{"compound": "trigonal S1 Se1 W1", "space_group": "P-3m1", "method": "PBE+D3(BJ)", "unit cell volume [Å³]": 111.7, "number of atoms in the cell": 6}
{"compound": "orthorhombic Cd1 Hg4 S2 Se3", "space_group": "Imm2", "method": "r2SCAN", "unit cell volume [Å³]": 559.4, "number of formula units Z": 2}
{"compound": "monoclinic Ca1 Ge4 La1 Li4", "space_group": "C2/m", "method": "PBE", "unit cell volume (Z = 2) [Å³]": 409.0}
{"compound": "trigonal As1 In3 N1 P1", "space_group": "P3m1", "method": "PET-MAD-S 1.6 (machine-learned potential)", "unit cell volume (Z = 1) [Å³]": 137.4}
{"compound": "cubic Br3 Cd1 Rb1", "space_group": "Pm-3m", "method": "r2SCAN", "unit cell volume (Z = 1) [Å³]": 167.2, "volume per atom [Å³]": 33.43}
{"compound": "tetragonal Ba3 O12 Sn2 Sr1 Zr2", "space_group": "I4mm", "method": "PBEsol", "unit cell volume [Å³]": 566.7, "number of formula units Z": 2}
{"compound": "orthorhombic Mo5 Pt1 Ta6", "space_group": "Immm", "method": "r2SCAN", "unit cell volume [Å³]": 398.2, "number of atoms in the cell": 24, "volume per atom [Å³]": 16.59}
{"compound": "tetragonal Co1 Fe1 Ti2", "space_group": "P4/mmm", "method": "MACE-MPA-0 (machine-learned potential)", "unit cell volume [Å³]": 52.51, "number of formula units Z": 1}